- CsBiCo₂Cl₈ in R-3: r2SCAN+U+rVV10 Curie–Weiss temperature -1.9 K
- GdScH₂Br₄ in P-6m2: r2SCAN+rVV10 Curie–Weiss temperature -19 K
- Ra2ZnIrO6 in Fm-3m: r²SCAN Curie–Weiss temperature -266 K
- CsRhTeO6 in P312: r²SCAN Curie–Weiss temperature -18 K
- FeGe2F6 in C2/c: r2SCAN+U+rVV10 Curie–Weiss temperature -3.3 K
- Al₂CrO₅ in C2/c: r2SCAN+U Curie–Weiss temperature 46 K
- bonshtedtite (sodium iron carbonophosphate): r2SCAN+U Curie–Weiss temperature -13 K
- PdCrTaO6 in P42nm: r2SCAN+U Curie–Weiss temperature -69 K
- Li₂AgNiF₆ in P1: r2SCAN+U Curie–Weiss temperature -111 K
- CuMg₇O₈ in P4/mmm: r²SCAN Curie–Weiss temperature 329 K
- GdCrTeO₆ in P-31c: r2SCAN+U Curie–Weiss temperature -7.8 K
- CaAg₂GaF₈ in P2/m: r²SCAN Curie–Weiss temperature 325 K
- Mn₃O₄F₂ in P-1: r2SCAN+U Curie–Weiss temperature 30 K
- SrCoAgGe in P4/nmm: r²SCAN (remark: The state that began with all its spins parallel has lost its moments, and lies 11 meV per spin above this order in r2SCAN, which is far less than parallel spins do in the model. So its spins don't follow the model, and none of these values can be relied on) Curie–Weiss temperature -552 K
- C2H5CuO4P in P21/c: r2SCAN+rVV10 Curie–Weiss temperature -0.48 K
- KGdSe₂ in R-3m: r2SCAN+rVV10 Curie–Weiss temperature -10 K
- KGdMnSe3 in Cmcm: r²SCAN Curie–Weiss temperature -153 K